Computed values

When the (10-12) surface of Zr3Ti2Si3 (P63/mcm) is calculated with DFT-PBEsol, the surface energy is 2.30 J/m².
When the (10$\bar{1}$1) face of Ba$_{3}$Al$_{5}$ (P6$_{3}$/mmc) (a half-occupied layer of Ba termination above Ba and Al) is calculated with DFT-r2SCAN, the surface energy is 0.73 J/m².
We ran DFT-r2SCAN on the (0001) surface of Ti3MnCo4 (R-3m) and found that its surface energy is 2.76 J/m².
When the (001) face of Au$_{6}$In$_{3}$Sb$_{2}$ (P2$_{1}$/c) (4.9 Å film) is calculated with DFT-HSE06 (remark: doubtful: it includes the strain energy of another functional's geometry), the surface energy is 0.45 J/m².
We ran DFT-r2SCAN on the (111) face of NaCl-type scandium(II) oxide and found that its surface energy is 1.14 J/m².
We ran DFT-PBEsol on the (102) face of tricobalt phosphide (Co$_{3}$P) (P4/nmm) and found that its surface energy is 2.51 J/m².
When the (101) face of Zn$_{4}$Si$_{2}$O$_{7}$(OH)$_{2}$·H$_{2}$O (Imm2) is calculated with DFT-r2SCAN, the surface energy is 0.67 J/m².
When the (111) face of RbKNaBiTe$_{3}$ (P2$_{1}$3) is calculated with r2SCAN+rVV10, the surface energy is 0.34 J/m².